DFT results

When CsGa$_{2}$P$_{5}$O$_{16}$ [Pc] is calculated with r²SCAN, the m$_{e}$* (DOS) is 0.52 m_0, the effective DOS N$_{c}$ (T = 300 K) is 9.4e+18 per cm³, the energy separation to the next conduction band is 1.13 eV, the valence-band hole effective mass is 12 m_0, the density of states effective mass of holes is 8.5 m_0 and the 300 K effective density of valence-band states N$_{V}$ is 6.2e+20 per cm³.
We ran r²SCAN+rVV10 on the 119Sn Mössbauer effect in InSnSe [I4/mmm] and found that its average Mössbauer isomer shift (IS) referenced to CaSnO$_{3}$ or SnO$_{2}$ is 2.43 mm/s.
When MoSi2-type Hf2Cu [I4/mmm] is calculated with PBEsol + spin-orbit coupling, the superconducting critical temperature T$_{c}$ at μ* = 0.10 is 0.00 K and the superconducting critical temperature T$_{c}$ at μ* = 0.16 is 0.00 K.
We ran r²SCAN on Sc3RuRh2Si3 [Amm2] and found that its mean Bader charge on scandium atoms is 1.59 e, its mean Bader charge on ruthenium atoms is -0.94 e, its mean Bader charge on rhodium atoms is -1.06 e and its mean Bader charge on silicon atoms is -0.57 e.
We ran LDA on SrAu$_{2}$Ga$_{2}$ [Fddd] (lattice parameters set to SrRh$_{2}$Ga$_{2}$ values) and found that its D(E) averaged from about 0.2 eV below to about 0.2 eV above E$_{F}$ is 0.468 states/eV per atom.
We ran MS2 on SnS [Pm$\bar{3}$m] and found that its D(E) averaged from about 0.2 eV below to about 0.2 eV above E$_{F}$ is 0.510 states/eV per atom and its mean Fermi speed is 6.245 10⁵ m/s.
We ran r²SCAN+rVV10 on La$_{3}$GaN [Imma] and found that its absolute value of the nuclear quadrupole coupling constant of nitrogen is 0.045 MHz and its highest-frequency N NQR line is 0.034 MHz.
We ran r²SCAN on Na2PdS2 [Cmc21] (at 300 K) and found that its 3rd-order/2nd-order force ratio in percent for thermal displacements with classical statistics is 22, its 4ph percentage of the scattering rate of heat-carrying modes is 16 and its percentage of lattice thermal conductivity from wave-like tunnelling is 8.
We ran r²SCAN+rVV10 on C$_{13}$H$_{10}$N$_{2}$O$_{4}$ [P$\bar{1}$] and found that its closest C–H contact distance is 1.08 Å, its closest O–N contact distance is 1.23 Å and its minimum C–C interatomic distance is 1.38 Å.
When an indium antisite on the sulfur site ($\mathrm{In_{S}}$) in chalcopyrite CuInS$_{2}$ is calculated with r²SCAN with HSE06 band edges, the unpaired electron number in the q = +1 state is 0.00 and the unpaired electron number in the q = 0 state is 1.
When n-type conduction in Ag$_{6}$SbAsS$_{6}$ [R3] is calculated with r²SCAN + spin-orbit coupling, the S at carrier concentration 1e+18 cm⁻³ and T = 900 K is -661 uV/K, the S at carrier concentration 1e+19 cm⁻³ and T = 900 K is -466 uV/K, the S at carrier concentration 1e+20 cm⁻³ and T = 900 K is -274 uV/K and the S at carrier concentration 1e+21 cm⁻³ and T = 900 K is -110 uV/K.
When Tm$_{3}$Cu$_{4}$Si$_{4}$ [Immm] is calculated with r²SCAN, the shear modulus is 88.1 GPa, the Young's modulus (Y) is 213 GPa, the Poisson coefficient is 0.21, the crystal density is 8.19 g cm⁻³, the inverse volume compressibility is 121 GPa and the A$_{U}$ is 0.07.